Simulation summary

HSE06 gives tetragonal Ca-Ni-Sn compound CaNiSn3 (No. 107) a volume of the unit cell (10 atoms) of 236.6 Å³.